First-principles data

| compound | space group | system | functional | remark | result |
|---|---|---|---|---|---|
| MgNb2O6 | Pbcn | - | r²SCAN | - | rms displacement along one axis at 298 K (Mg) 0.076 Å; rms displacement along one axis at 298 K (Nb) 0.061 Å; rms displacement along one axis at 298 K (O) 0.076 Å |
| tetragonal AgAlS₄Si | I4̄ | n-type carriers | HSE06 with spin–orbit coupling | - | highest power factor over relaxation time (300 K) 12 ×10¹⁰ W/(m K² s); highest power factor over relaxation time (600 K) 32 ×10¹⁰ W/(m K² s); highest power factor over relaxation time (900 K) 53 ×10¹⁰ W/(m K² s) |
| K5CuP2 | R-3m | - | r2SCAN+rVV10 | - | distance to the next valence band 0.00 eV |
| rhombohedral P₂SrZr | R3̄m | (101̄1)-oriented surface, terminated by Sr over P | r²SCAN | - | work function 2.08 eV |
| 2H-MoS₂ | - | - | r²SCAN | - | r2SCAN gap without the coupling 1.04 eV |
| SrZr4N6 | Cmcm | at 600 K | r²SCAN | - | lattice thermal conductivity within one 100 nm grain (a) 7.0 W/(m K); lattice thermal conductivity within one 100 nm grain (b) 3.7 W/(m K); lattice thermal conductivity within one 100 nm grain (c) 2.5 W/(m K) |
| tetragonal Se₄TeZn₅ | I4̄m2 | Te-on-Zn antisite defect (Te_Zn), site 4e at 0 0 0.19 | HSE | further charges may be stable | transition level above valence band (+2/+1) 0.37 eV; transition level below conduction band (+2/+1) 1.70 eV; transition level above valence band (+1/0) 0.63 eV; transition level below conduction band (+1/0) 1.44 eV; transition level above valence band (0/-2) 1.88 eV; transition level below conduction band (0/-2) 0.18 eV |
| CuAg2Sn4 | C2/m | - | HSE | - | energy of formation 0.06 eV per atom |
| NaMnPdO4 | Imma | - | r2SCAN+U shifted to the HSE06 gap | - | calculated onset above band gap 0.46 eV; onset of direct absorption at 10 per μm 2.85 eV; direct absorption at 589 nm 0.00 per μm; efficiency of an ideal solar cell 0.5 μm thick by direct absorption 10.1 % |
| trigonal CrI₆RbV | P312 | - | HSE | - | sizes of the largest moments within atomic spheres (Cr) 3.22 μB; sizes of the largest moments within atomic spheres (V) 2.67 μB |
| tetragonal AgVZr₂ | P4/mmm | - | N12 | - | density of states within about 0.2 eV of the Fermi level 1.153 states/eV per atom; mean Fermi velocity 2.737 10⁵ m/s |
| rhombohedral KNiO₉P₃ | R3 | at 600 K | r2SCAN+U | - | median free path (heat carriers) 5.7 nm; median speed (heat carriers) 3.1 km/s; median lifetime (heat carriers) 2.0 ps |